Calculated properties

Calculations on cubic K$_{2}$SbTl (space group Fm-3m) with HSE06 yield an ε$_{inf}$ of 20.04, a frequency of the softest optical mode at the Brillouin-zone center of -30 cm⁻¹ and a max. Gamma-point phonon frequency (incl. LO/TO splitting) of 129 cm⁻¹.

With r2SCAN, we obtain for monoclinic zirconium chloride (ZrCl$_{4}$) (space group P2$_{1}$/c) an ε$_{inf}$ of 3.60.

With r2SCAN, we obtain for trigonal Ga$_{2}$Sb$_{2}$Te$_{5}$ (space group P3m1) an ε$_{inf}$ of 20.19.

Calculations on tetragonal potassium aluminium tetrafluoride (KAlF$_{4}$) (space group P4/mbm) with r2SCAN yield an ε$_{inf}$ of 1.94, a frequency of the lowest-lying optical mode of -40 cm⁻¹ and a max. Gamma-point phonon frequency (incl. LO/TO splitting) of 769 cm⁻¹.

With r2SCAN, we obtain for monoclinic Ca$_{2}$O$_{6}$PdTi (space group P2$_{1}$/c) an ε$_{inf}$ of 8.79, a frequency of the softest optical mode at the Brillouin-zone center of 42 cm⁻¹, a max. Gamma-point phonon frequency (incl. LO/TO splitting) of 777 cm⁻¹ and a mean infrared-active phonon frequency of 45 cm⁻¹.

Calculations on orthorhombic BiMg$_{2}$O$_{6}$P (space group Cmcm) with HSE06 yield an ε$_{inf}$ of 3.17, a frequency of the softest optical mode at the Brillouin-zone center of 48 cm⁻¹ and a max. Gamma-point phonon frequency (incl. LO/TO splitting) of 1177 cm⁻¹.

With r2SCAN, we obtain for trigonal O$_{6}$SbSiY (space group P312) an ε$_{inf}$ of 3.53, a frequency of the softest optical mode at the Brillouin-zone center of 175 cm⁻¹, a max. Gamma-point phonon frequency (incl. LO/TO splitting) of 813 cm⁻¹ and a mean infrared-active phonon frequency of 239 cm⁻¹.

With r2SCAN, we obtain for Ca2Ti3O8 (space group C2/m) an ε$_{inf}$ of 4.45, a frequency of the softest optical mode at the Brillouin-zone center of 82 cm⁻¹, a max. Gamma-point phonon frequency (incl. LO/TO splitting) of 756 cm⁻¹, an ω$_{min}$ of the polar optical modes of 122 cm⁻¹ and a zero-frequency birefringence of 4.77.

Calculations on tetragonal lithium magnesium orthophosphate (LiMgPO$_{4}$) (space group I-4) with r2SCAN yield an ε$_{inf}$ of 2.33, a frequency of the softest optical mode at the Brillouin-zone center of 197 cm⁻¹ and a max. Gamma-point phonon frequency (incl. LO/TO splitting) of 1132 cm⁻¹.

With r2SCAN, we obtain for LiBi3S5 (space group C2/m) an ε$_{inf}$ of 11.34.

With r2SCAN, we obtain for orthorhombic ClISn (space group Pnma) an ε$_{inf}$ of 6.05.

Calculations on tetragonal NaNdO$_{2}$ (space group I4$_{1}$/amd) with r2SCAN yield an ε$_{inf}$ of 3.66, a frequency of the softest optical mode at the Brillouin-zone center of 78 cm⁻¹, a max. Gamma-point phonon frequency (incl. LO/TO splitting) of 570 cm⁻¹ and a mean infrared-active phonon frequency of 121 cm⁻¹.

With r2SCAN, we obtain for tetragonal tin(II) tungstate (SnWO$_{4}$) (space group I4$_{1}$/a) an ε$_{inf}$ of 5.50, a frequency of the softest optical mode at the Brillouin-zone center of -61 cm⁻¹ and a max. Gamma-point phonon frequency (incl. LO/TO splitting) of 900 cm⁻¹.

With r2SCAN, we obtain for CsPtTlP2 (space group Cmcm) an ε$_{inf}$ of 12.77.

Calculations on LiRaF3 (space group P63/mmc) with HSE06 yield an ε$_{inf}$ of 2.46, a frequency of the softest optical mode at the Brillouin-zone center of 71 cm⁻¹ and a max. Gamma-point phonon frequency (incl. LO/TO splitting) of 576 cm⁻¹.

With r2SCAN, we obtain for triclinic Na$_{2}$O$_{20}$PSi$_{2}$Sr$_{2}$Ti$_{4}$V (space group P1) an ε$_{inf}$ of 4.15, a frequency of the softest optical mode at the Brillouin-zone center of 64 cm⁻¹, a max. Gamma-point phonon frequency (incl. LO/TO splitting) of 1061 cm⁻¹ and a mean infrared-active phonon frequency of 130 cm⁻¹.